When LiInP2O7 (P21, No. 4) is calculated with r²SCAN, the number of electrons in occupied 2p states per O atom is 5.0 and the band center ε_2p − E_VBM of occupied O states is -2.59 eV.
When calcium hafnium oxide (Ca2HfO4) (Pbam, No. 55) is calculated with HSE06, the calculated direct band gap is 5.46 eV, the calculated energy gap including spin-orbit interaction is 5.46 eV and the calculated minimum direct band gap with spin-orbit coupling is 5.46 eV.
Experiment gives ZnO (P63mc) a density of 5.606 g/cm³ (bulk). When zinc oxide (ZnO) (R3m, No. 160) is calculated with HSE06, the cell length a is 3.243 angstrom, the lattice parameter c is 23.60 angstrom, the crystallographic density D_x is 5.659 g/cm^3, the mean NN distance is 1.978 angstrom and the average nearest-neighbor distance around O (CN = 4) is 1.979 angstrom.
We ran r²SCAN on ordered ScGa0.5Al1.5 (Fmmm, No. 69) and found that its reflectivity for light of wavelength 450 nm is 52 %, its reflectivity for light of wavelength 550 nm is 49 %, its reflectivity for light of wavelength 633 nm is 54 % and its reflectivity for light of wavelength 650 nm is 55 %.
We ran r²SCAN on silver magnesium selenide (AgMgSe2) (P4/mmm, No. 123) and found that its absorption cross section per unit volume of a small sphere in water from 400 to 700 nm is 24 μm²/μm³ and its absorption cross section per unit volume of a small sphere in water from 700 to 1350 nm is 23 μm²/μm³.
When AlBAs2 (P-4m2, No. 115) (-1.5% equibiaxial strain in (001)) is calculated with PBEsol (remark: without LO-TO splitting), the top zone-centre optical mode is 635 cm⁻¹.
When the Te(Hg) defect in ordered Hg0.5Zn0.5Te (P-4m2, No. 115) is calculated with r²SCAN+rVV10 with HSE06 band edges, the (2+/+) level relative to the valence band maximum is 0.05 eV, the (2+/+) level's depth below the conduction band minimum is 0.92 eV, the (+/0) level relative to the valence band maximum is 0.26 eV and the (+/0) level's depth below the conduction band minimum is 0.71 eV.
When SrMgAg4 (F-43m) is calculated with r²SCAN, the shortest Ag–Ag distance is 2.82 angstrom, the minimum magnesium–silver bond distance d_min is 3.33 angstrom and the minimum strontium–silver bond distance d_min is 3.33 angstrom.
We ran r²SCAN+rVV10 on K(NH3)2Br (C2/c, No. 15) and found that its E_exfol is 12.8 meV/Å^2, its exfoliation energy per atom is 23 meV per atom, its exfoliation energy of the unrelaxed monolayer is 17.6 meV/Å^2 and its ionisation energy of the monolayer is 6.06 eV.
We ran r²SCAN+rVV10 on barium lanthanum copper selenide (BaLaCuSe3) (Pnma, No. 62) (300 K) and found that its heat-carrier mean free path (median) is 19 nm, its median velocity of the phonons responsible for heat conduction is 1.6 km s⁻¹ and its median heat-carrier lifetime is 12 ps.
When platinum tin selenide (PtSnSe) (Pca21, No. 29) is calculated with r²SCAN, the density-of-states mass of conduction electrons is 0.44 m_e, the N_C (300 K) is 7.4e+18 per cm³, the energy difference between the first and second conduction bands is 0.26 eV, the effective mass (holes) is 0.38 m_e, the hole density-of-states effective mass is 1.2 m_e and the effective density of states in the valence band at 300 K is 3.2e+19 per cm³.
We ran r²SCAN on YPtP (P63/mmc) and found that its interband contribution to ε_2 at 3 eV is 8.4 and its interband contribution to ε_2 at 5 eV is 9.3.
When Ca3RhCu intermetallic (P21/m, No. 11) (ε_biax = +1.6% in the (100) plane, all other strains zero) is calculated with r²SCAN, the energy difference ΔE with respect to the unstrained lattice is 3.607 meV per atom and the direction-averaged in-plane stress σ_ip (positive for tension) is 1.552 GPa.
When Ag3IrCl2F6 (C2/m, No. 12) is calculated with r²SCAN, the number of electrons in occupied 2p states per F atom is 5.5 and the DOS-weighted average of E − E_F over occupied F 2p states is -4.94 eV.
We ran r²SCAN on Zr on Al's site next to Zr on Al's site in wurtzite AlN (P63mc) and found that its lowest energy found relative to the nearest-neighbour configuration for defects 4.37 Å apart in charge state +2 is -0.19 eV.
We ran r²SCAN+rVV10 shifted to the HSE06 gap on ordered WTe0.5Se1.5 (P3m1, No. 156) and found that its long-wavelength refractive index is 3.56, its optical dielectric constant is 12.7, its refractive index at a wavelength of 589 nm is 4.50, its long-wavelength birefringence is 0.710, its birefringence value (Δn) at λ = 589 nm is 1.517 and its photon energy hν at the 1 per micron onset of direct absorption is 1.80 eV.
When MnP2O8 (C2/c, No. 15) is calculated with r²SCAN+U, the largest phonon frequency in the Brillouin zone is 1256 cm⁻¹, the highest zone-centre LO frequency is 1230 cm⁻¹, the first moment of the normalized phonon density of states is 527 cm⁻¹, the Debye temperature from the mean lattice vibrational frequency is 1010 K, the largest gap in the phonon spectrum is 142 cm⁻¹ and the zero-point energy is 97.9 meV per atom.
When LuAsP4 (P21/m, No. 11) is calculated with r²SCAN shifted to the HSE06 gap, the long-wavelength refractive index is 3.48, the optical dielectric constant is 12.1, the refractive index at a wavelength of 589 nm is 4.02, the long-wavelength birefringence is 0.195, the birefringence value (Δn) at λ = 589 nm is 0.605 and the photon energy hν at the 1 per micron onset of direct absorption is 1.21 eV.
When sodium copper cadmium fluoride (NaCuCd2F8) (Cmmm, No. 65) is calculated with r²SCAN, the average partial charge on sodium by Bader partitioning is 0.91 e, the average partial charge on copper by Bader partitioning is 1.77 e, the average partial charge on cadmium by Bader partitioning is 1.53 e and the average partial charge on fluorine by Bader partitioning is -0.72 e.
We ran WC on HfWSi2C4 (P3m1, No. 156) (ordered, space group P3m1, 30% unlike pairs) (remark: doubtful: it includes the strain energy of another functional's geometry) and found that its configurational energy relative to the ordered P3m1 structure containing 20% unlike pairs is 35.20 meV per atom.
We ran r²SCAN on Ir7Sn intermetallic (Fm-3m, No. 225) (remark: doubtful) and found that its D(E) averaged from about 0.2 eV below to about 0.2 eV above E_F is 0.729 states/eV per atom and its elastic tensor component C44 is 208.0 GPa.
We ran HSE06 on electrons in PrAlO3 (Pm-3m) and found that its Seebeck coefficient at 300 K and a carrier concentration of 1e+18 cm⁻³ is -436 μV/K, its Seebeck coefficient at 300 K and a carrier concentration of 1e+19 cm⁻³ is -242 μV/K and its Seebeck coefficient at 300 K and a carrier concentration of 1e+20 cm⁻³ is -85 μV/K.
We ran HISS on manganese carbide (Mn2C) (P63/mmc, No. 194) and found that its bulk modulus B is 350 GPa.
When lead beryllium sulfide (Pb3BeS4) (P4/mmm, No. 123) is calculated with optB88-vdW, the m_h* (harmonic average over directions) is 0.253 m_e.
We ran r²SCAN on Ta6PtSb (Pm-3) and found that its bulk modulus B is 216 GPa.
When Mg2AgAl (Cmcm) is calculated with r²SCAN, the electronic DOS at the Fermi energy is 0.27 per eV per atom.
We ran r²SCAN + SOC on electrons in ordered Sn0.75Ge0.25O2 (Immm, No. 71) and found that its Seebeck coefficient at 600 K and a carrier concentration of 1e+18 cm⁻³ is -392 μV/K, its Seebeck coefficient at 600 K and a carrier concentration of 1e+19 cm⁻³ is -203 μV/K and its Seebeck coefficient at 600 K and a carrier concentration of 1e+20 cm⁻³ is -65 μV/K.
We ran r²SCAN on Au2Cu2SnSb (I4mm) (-2% biaxial strain in the (001) plane) and found that its cell length a is 4.126 angstrom, its lattice parameter c is 12.83 angstrom, its crystallographic density D_x is 11.57 g/cm^3, its mean NN distance is 2.702 angstrom, its minimum distance from Sb to its nearest neighbors is 2.816 angstrom and its maximum distance from Sb to its first-shell neighbors is 2.925 angstrom.
We ran r²SCAN on Sr8Ag (I4/mmm) and found that its perceptual lightness L* is 86, its a* coordinate in CIELAB color space is 0.00, its b* is 11 and its C* value in CIELAB color space is 11.
We ran r²SCAN+rVV10 shifted to the HSE06 gap on Na2TmSbTe4 (P2/m, No. 10) and found that its long-wavelength refractive index is 3.22, its optical dielectric constant is 10.4, its refractive index at a wavelength of 589 nm is 4.56, its long-wavelength birefringence is 0.396, its birefringence value (Δn) at λ = 589 nm is 1.453 and its photon energy hν at the 1 per micron onset of direct absorption is 1.84 eV.
We ran r²SCAN on hexagonal Laves phase FeBe2 and found that its Re(ε) at 633 nm is -2.2 and its dielectric loss factor ε″ at 633 nm wavelength is 23.
When lithium indium gallium selenide (Li2InGaSe4) (I-4, No. 82) (6 GPa) is calculated with r²SCAN, the static dielectric constant ε_0 is 7.9.